Computed values

crystal, space group, functional, relative energy of the MgAgAs-type (half-Heusler) polymorph [meV/atom]
NaCaSb, Pnma, r2SCAN, 6